Calculations on magnesium hafnate in R3c (at 600 K) with r2SCAN yield a cubic-to-harmonic force ratio in percent at classical thermal displacements of 20, a four-phonon share of heat-carrying phonon scattering in per cent of 8 and a percent of lattice heat conduction due to interband phonon tunneling of 9.